| crystal | symmetry | method | result |
|---|---|---|---|
| monoclinic Mg5Te4S | P21/m, #11 | r2SCAN+rVV10 | unit-cell volume 487.2 Å³; number of formula units Z 2; volume per atom 24.36 Å³ |
| monoclinic Sc6SiGe2Se3 | C2/m, #12 | DFT-HSE06 | unit-cell volume (24 atoms) 498.3 Å³ |
| orthorhombic Co2CuGe3 | Pmc21, #26 | DFT-r2SCAN | unit-cell volume (Z = 12) 973.4 Å³ |
| hexagonal P2O5 | P63/mmc, #194 | r2SCAN+D3(BJ) | unit-cell volume (Z = 2) 198.8 Å³ |
| monoclinic Cu2HgZn3Al2Te8 | C2, #5 | DFT-r2SCAN | unit-cell volume 920.0 Å³; number of formula units Z 2 |
| InGa2P2As | I-4m2 | DFT-PBEsol | unit-cell volume (12 atoms) 271.6 Å³; volume per atom 22.63 Å³ |
| ThPN3 | Pm-3m | DFT-HSE06 | unit-cell volume (Z = 1) 49.20 Å³ |
| rhombohedral MgCd6S7 | R3m, #160 | PET-OMAD-S (machine-learned potential) | unit-cell volume (hexagonal axes) 1026 Å³; number of atoms in the cell 42 |
| Mg2PdIn5 | Cmcm | DFT-r2SCAN | unit-cell volume 715.8 Å³; number of atoms in the cell 32 |
| CrB-type LaGa | - | DFT-r2SCAN | unit-cell volume (Z = 4) 224.3 Å³ |
| orthorhombic Ti3Zn | Pmm2, #25 | PET-OMat-S (machine-learned potential) | unit-cell volume (4 atoms) 65.87 Å³; volume per atom 16.47 Å³ |
| orthorhombic K2CdGe | Cmcm, #63 | DFT-r2SCAN | unit-cell volume (16 atoms) 537.2 Å³; volume per atom 33.57 Å³ |
| orthorhombic MgAu2 | Cmmm, #65 | DFT-r2SCAN | unit-cell volume 208.3 Å³; number of atoms in the cell 12 |
| cubic Cs2NaVCl6 | Fm-3m, #225 | r2SCAN+rVV10 | unit-cell volume 1077 Å³; number of atoms in the cell 40; volume per atom 26.92 Å³ |
| monoclinic NaCuHgHfO4 | P2/m, #10 | DFT-HSE06 | unit-cell volume (Z = 1) 118.6 Å³ |
| hexagonal MgTe | P63/mmc, #194 | DFT (LDA) | unit-cell volume 122.0 Å³; number of atoms in the cell 4 |
| rocksalt LaAs | - | DFT-PBE | unit-cell volume (Z = 4) 237.9 Å³; volume per atom 29.74 Å³ |
| rhombohedral Al5As3Sb2 | R3m, #160 | DFT-PBEsol | unit-cell volume (hexagonal axes) 758.6 Å³; number of formula units Z 3 |
| tetragonal CoAuSn4 | P4/mmm, #123 | HSE03 | unit-cell volume (Z = 1) 132.6 Å³ |
| tetragonal Nb2Ta5 | I4/mmm, #139 | MACE-MPA-0 (machine-learned potential) | unit-cell volume 256.4 Å³; number of formula units Z 2 |
| monoclinic Sc8OsV7O32 | C2, #5 | DFT-r2SCAN | unit-cell volume (96 atoms) 1002 Å³; volume per atom 10.44 Å³ |
| trigonal Ba3SrTaNbO9 | P3m1, #156 | AM05 | unit-cell volume (Z = 1) 234.2 Å³; volume per atom 15.61 Å³ |
| monoclinic Sr2CaMgC4O12 | Pm, #6 | DFT-r2SCAN | unit-cell volume 234.1 Å³; number of atoms in the cell 20; volume per atom 11.71 Å³ |
| cubic BaScO3 | Pm-3m, #221 | DFT-r2SCAN | unit-cell volume (Z = 1) 72.90 Å³; volume per atom 14.58 Å³ |